Formula  Space group  Theory  Volume of the unit cell (32 atoms) [Å³]  Volume per atom [Å³]
CsLi2TaSe4  Ama2, #40  r²SCAN+rVV10  973.4  30.42